Computed values

FeO10TaY4 [Pm, No. 6] by r²SCAN+U → volume 13.1 Å³/atom